Calculated properties

AuScSn$_{2}$O$_{6}$ (Pmm2) was studied in DFT (PBEsol), where its conventional cell volume equals 134.8 Å³, its number of formula units Z equals 1 and its volume per atom equals 13.48 Å³.
Within DFT (PBEsol), Pt$_{2}$Zn$_{4}$GaSi (P$\bar{6}$2m) is found to have a conventional cell volume of 363.2 Å³ and a number of atoms in the cell of 24.
Within DFT (PBE), SrZrO$_{3}$ (P4mm) is found to have a conventional cell volume (Z = 1) of 72.64 Å³ and a volume per atom of 14.53 Å³.
Within DFT (PBEsol), Mo$_{2}$N (I4$_{1}$/amd) is found to have a conventional cell volume of 141.4 Å³, a number of formula units Z of 4 and a volume per atom of 11.79 Å³.
Within r²SCAN+rVV10, Ba$_{2}$ZnTeO$_{6}$ (R$\bar{3}$m) is found to have a conventional cell volume (hexagonal axes) of 835.8 Å³ and a number of atoms in the cell of 60.
rock-salt CaSe was studied in DFT (PBEsol), where its conventional cell volume equals 202.0 Å³, its number of formula units Z equals 4 and its volume per atom equals 25.25 Å³.
GaSi$_{3}$N$_{5}$ (P2$_{1}$) was studied in r2SCAN meta-GGA, where its conventional cell volume (Z = 2) equals 194.6 Å³ and its volume per atom equals 10.81 Å³.
Within DFT (PBEsol), La$_{4}$O$_{4}$BrClI$_{2}$ (I4mm) (remark: doubtful: it relaxed to a cell whose proportions differ from the given one's by over 8%) is found to have a conventional cell volume of 545.2 Å³, a number of formula units Z of 2 and a volume per atom of 22.72 Å³.
Within r²SCAN+rVV10, GeScSb$_{3}$S$_{7}$ (P3m1) is found to have a conventional cell volume of 274.9 Å³ and a number of atoms in the cell of 12.
zinc-blende GaP was studied in DFT (PBE), where its conventional cell volume (Z = 4) equals 166.7 Å³ and its volume per atom equals 20.84 Å³.
La$_{2}$LuAlO$_{6}$ (C2/m) was studied in r2SCAN meta-GGA, where its conventional cell volume (20 atoms) equals 254.8 Å³.
LiMnP$_{3}$O$_{9}$ (P$\bar{6}$c2) was studied in r²SCAN+U, where its conventional cell volume equals 343.0 Å³ and its number of formula units Z equals 2.